Calculations on LiCl<sub>3</sub> (space group P2<sub>1</sub>/m, no. 11) with r2SCAN+rVV10 shifted to the HSE06 gap yield a principal refractive index at 589 nm (axis inclined 23° to c) of 1.62, a refractive index n<sub>b</sub> at 589 nm of 1.67 and a refractive index at 589 nm in a direction 39° from the a axis of 2.10. Calculations on Hf<sub>4</sub>PN<sub>3</sub> (space group P6<sub>3</sub>/mmc, no. 194) with r²SCAN yield a ρλ along the worst axis of 34.3 ×10⁻¹⁶ Ω m².